Compound, Space group, Case, Functional, Remark, ΔE_f [eV per atom]
BaZn2O3, Immm, -, r2SCANh, -, -2.05
KAg2Sb, Fm-3m, -, PET-OMat-S (machine-learned potential), -, 0.03
La6AsSe3S2, C2/m, -, r2SCAN+rVV10, -, -2.28
V3Cr3Ge2, Ia-3d, -, r2SCAN meta-GGA, -, -0.22
Pd6AuSb, P4/mmm, -, r2SCAN meta-GGA, -, -0.25
ordered Hf1.75Zr0.25Al, Cm, -, BEEF-vdW, -, -0.20
ScTi4N6, Cmcm, -, r2SCAN meta-GGA, -, -1.84
RbRhF5, Imma, -, r2SCAN meta-GGA, -, -2.18
HgZn5S4Te2, R3, -, DFT-LDA, doubtful: it includes the strain energy of another functional's geometry, -0.59
Co2GeTe5, C2/m, -, r2SCAN+rVV10, -, -0.06
K3Pr2DyS6, C2/m, -, r2SCAN+rVV10, -, -2.15
InSiTe3, P-31m, -, r2SCAN+rVV10, -, -0.30
Mn2GaC, R3m, -, r2SCAN meta-GGA, -, -0.14
YNi2Ga, P63/mmc, -, SCAN+rVV10, doubtful: it includes the strain energy of another functional's geometry, -0.61
ScMgCu4Ga2, P4/mmm, -, r2SCAN meta-GGA, -, -0.25
(GdxY1−x)2BiO2 (x = 0.75), I4/mmm, statistically disordered mixed crystal, r2SCAN meta-GGA, -, -2.88